## SrSnC (space group P63/mmc)
r²SCAN results
density ρ: 4.43 g cm⁻³
signed distance to the hull of all other phases (positive above): 235 meV per atom
E$_{coh}$ per atom: 4.52 eV atom⁻¹

## Cs$_{3}$PCl$_{6}$ (space group P2$_{1}$/c)
r2SCAN+rVV10 results
nearest-neighbour P–Cl distance: 2.42 Å
nearest-neighbour Cs–Cl distance: 3.27 Å

## NiAgCu$_{6}$ (space group Pmm2), +2% (010) biaxial strain
PBEsol+DMFT results
max. long-lived d moment (PM state): 0.201 μB
largest unscreened (instantaneous) d-shell local moment: 0.984 μB
mass enhancement m*/m: 1.341

## MnGaAl (space group P42/mmc)
GGA-PBEsol results
ΔE$_{f}$: -0.19 eV atom⁻¹

## Pt$_{12}$AgZn$_{3}$ (space group P4/mmm)
r²SCAN results
Fermi-level DOS projected onto Pt 5d orbitals (per eV per Pt atom): 0.86
Fermi-level DOS projected onto Ag 4d orbitals (per eV per Ag atom): 0.13
Fermi-level DOS projected onto Zn 3d orbitals (per eV per Zn atom): 0.014

## ZrPtAl (space group P-62c)
r²SCAN results
plasma frequency: 2.1 eV
root-mean-square Fermi velocity: 0.20 ×10⁶ m/s
logarithmic average phonon frequency ω$_{log}$: 13 meV
ħω̄_2: 18 meV
electron-phonon coupling constant λ times mean square phonon energy: 260 meV²
energy below which phonons contribute 50% of the EPC constant λ: 13 meV

## Ca$_{2}$Cu$_{2}$Zn (space group C2/c)
r²SCAN results
magnitude of C$_{Q}$(Cu): 26.4 MHz
max. NQR freq. (Cu): 13.7 MHz
EFG V$_{zz}$ (Zn): -1.96 ×10²¹ V/m²
EFG asymmetry parameter η at the Zn site: 0.70
magnitude of C$_{Q}$(Zn): 5.77 MHz
max. NQR freq. (Zn): 1.60 MHz

## HfZrO$_{4}$ (space group P2$_{1}$), fluorine substitutional on oxygen (F$_\text{O}$), Wyckoff position 2a (0.43, 0.14, 0.37)
HSE results
ε(1+/0) − E$_{v}$: 5.23 eV
E$_{c}$ − ε(1+/0): 0.50 eV
ε(0/1−) − E$_{v}$: 5.40 eV
E$_{c}$ − ε(0/1−): 0.34 eV